DFT results

r²SCAN+U run on CuPt3O6 (space group Cmmm) finished: minimum platinum–oxygen bond distance d_min = 1.96 Å, minimum copper–oxygen bond distance d_min = 2.15 Å